Calculated properties

We ran DFT-r2SCAN on Pt₇AlSi₂ [I4/mmm, tetragonal] and found that its mean Bader basin volume (Pt) is 18.8 Å³, its mean Bader basin volume (Al) is 5.4 Å³ and its mean Bader basin volume (Si) is 7.3 Å³.

When Sr₃TaAs₃O [Pnma, orthorhombic] is calculated with r2SCAN+rVV10, the mean Bader basin volume (Sr) is 20.1 Å³, the mean Bader basin volume (Ta) is 17.1 Å³, the mean Bader basin volume (As) is 42.0 Å³ and the mean Bader basin volume (O) is 17.3 Å³.

We ran r2SCAN+rVV10 on RbKSnS₃ [P1̄, triclinic] and found that its mean Bader basin volume (Rb) is 29.0 Å³, its mean Bader basin volume (K) is 22.0 Å³, its mean Bader basin volume (Sn) is 18.8 Å³ and its mean Bader basin volume (S) is 38.0 Å³.

When SrMgPd2In4 [Amm2] is calculated with DFT-r2SCAN, the mean Bader basin volume (Sr) is 18.5 Å³, the mean Bader basin volume (Mg) is 8.7 Å³, the mean Bader basin volume (Pd) is 25.5 Å³ and the mean Bader basin volume (In) is 25.6 Å³.

We ran DFT-r2SCAN on brannerite-type CdV₂O₆ and found that its mean Bader basin volume (Cd) is 14.0 Å³, its mean Bader basin volume (V) is 6.6 Å³ and its mean Bader basin volume (O) is 13.3 Å³.

We ran r2SCAN+U on CaLa₂FeO₆ [C2/m, monoclinic] and found that its mean Bader basin volume (Ca) is 10.6 Å³, its mean Bader basin volume (La) is 18.7 Å³, its mean Bader basin volume (Fe) is 6.9 Å³ and its mean Bader basin volume (O) is 13.2 Å³.

When GdY₂PdPt₂In₃ [Amm2, orthorhombic] is calculated with DFT-r2SCAN, the mean Bader basin volume (Gd) is 17.5 Å³, the mean Bader basin volume (Y) is 15.5 Å³, the mean Bader basin volume (Pd) is 22.5 Å³, the mean Bader basin volume (Pt) is 28.8 Å³ and the mean Bader basin volume (In) is 22.5 Å³.

When NH4La(C2O4)2 [P21/c] is calculated with r2SCAN+rVV10, the mean Bader basin volume (N) is 15.3 Å³, the mean Bader basin volume (H) is 2.6 Å³, the mean Bader basin volume (La) is 17.4 Å³, the mean Bader basin volume (C) is 5.0 Å³ and the mean Bader basin volume (O) is 15.6 Å³.